Simulation summary

Within r2SCAN+rVV10, HgSnAs$_2$ (#122) (face: (1 0 2)) is found to have a proportion of the equilibrium crystal habit covered by {102} faces of 0.0 %.